{"compound": "C3Ca2", "space_group": "C2/m, #12", "method": "r²SCAN", "crystallographic density D_x [g/cm³]": 2.65, "cohesive energy of the solid [eV atom⁻¹]": 5.68}
{"compound": "MnVOF3", "space_group": "Pc", "method": "r²SCAN+rVV10", "crystallographic density D_x [g/cm³]": 4.26, "energy relative to competing phases [meV per atom]": 36, "cohesive energy of the solid [eV atom⁻¹]": 5.24}
{"compound": "F6Li2SbTl", "space_group": "R3, #146", "method": "rev-vdW-DF2", "crystallographic density D_x [g/cm³]": 4.46, "energy relative to competing phases [meV per atom]": 100}
{"compound": "MnNiP2", "space_group": "P21/m, #11", "method": "r²SCAN+rVV10", "crystallographic density D_x [g/cm³]": 6.12, "energy relative to competing phases [meV per atom]": 31, "cohesive energy of the solid [eV atom⁻¹]": 4.40, "DOS at E_F [per eV per atom]": 0.39}
{"compound": "Cd(NH3)(NH2)I", "space_group": "Cm", "method": "optB86b-vdW", "crystallographic density D_x [g/cm³]": 3.59}
{"compound": "CoNiPS3", "space_group": "Pmn21, #31", "method": "r²SCAN+rVV10", "crystallographic density D_x [g/cm³]": 4.74, "energy relative to competing phases [meV per atom]": 32, "cohesive energy of the solid [eV atom⁻¹]": 4.30}
{"compound": "Cs2Hg6Te7", "space_group": "P42nm, #102", "method": "r²SCAN+rVV10", "crystallographic density D_x [g/cm³]": 6.92, "energy relative to competing phases [meV per atom]": 39, "cohesive energy of the solid [eV atom⁻¹]": 1.95}
{"compound": "Li9Mg3Ir4", "space_group": "Pm-3m", "method": "r²SCAN", "crystallographic density D_x [g/cm³]": 6.91, "cohesive energy of the solid [eV atom⁻¹]": 3.03, "DOS at E_F [per eV per atom]": 0.36}
{"compound": "Al2MoO6Pt", "space_group": "Cmmm, #65", "method": "r²SCAN", "crystallographic density D_x [g/cm³]": 7.61, "energy relative to competing phases [meV per atom]": 266, "cohesive energy of the solid [eV atom⁻¹]": 5.79, "DOS at E_F [per eV per atom]": 0.12}
{"compound": "N6Ta2Ti3", "space_group": "I-4m2, #119", "method": "r²SCAN", "crystallographic density D_x [g/cm³]": 8.93, "cohesive energy of the solid [eV atom⁻¹]": 6.93, "DOS at E_F [per eV per atom]": 0.21}
{"compound": "CNTh2", "space_group": "R-3m, #166", "method": "r²SCAN", "crystallographic density D_x [g/cm³]": 11.05, "energy relative to competing phases [meV per atom]": -4, "cohesive energy of the solid [eV atom⁻¹]": 7.17, "DOS at E_F [per eV per atom]": 0.31}
{"compound": "CsTaSe3", "space_group": "P63mc", "method": "r²SCAN+rVV10", "crystallographic density D_x [g/cm³]": 6.07, "energy relative to competing phases [meV per atom]": 5, "cohesive energy of the solid [eV atom⁻¹]": 4.62}